Calculated properties

Q: What does PET-OMat-S (machine-learned potential) give for VWO5 (Pmm2)?
A: The volume of the conventional unit cell is 186.8 Å³, the number of atoms in the cell is 14 and the volume per atom is 13.34 Å³.

Q: What does PBEsol give for Ru4FeGa5 (No. 123)?
A: The unit cell volume is 130.8 Å³ and the number of atoms in the cell is 10.

Q: What does r²SCAN+U give for Sr3LaBiCu2HgO10 (No. 1)?
A: The cell volume is 255.1 Å³ and the number of formula units Z is 1.

Task: estimate the Stillinger-Weber (force field) result for Zn2SeTe (No. 160).
Answer: cell volume V (hexagonal axes) 307.8 Å³ and number of formula units Z 3

Q: What does r²SCAN+rVV10 give for Ga3SbS6 (R3)?
A: The cell volume V (hexagonal axes) is 732.9 Å³ and the number of formula units Z is 3.

Q: What does PBEsol give for B2 RuAl?
A: The volume of the conventional unit cell is 26.38 Å³, the number of atoms in the cell is 2 and the volume per atom is 13.19 Å³.

Q: What does PBE give for LaOSe (No. 139)?
A: The volume of the conventional unit cell is 271.2 Å³ and the number of formula units Z is 4.

Task: estimate the MACE-MPA-0 (machine-learned potential) result for HfTaSi2 (Pmmm).
Answer: volume of the conventional unit cell (4 atoms) 66.33 Å³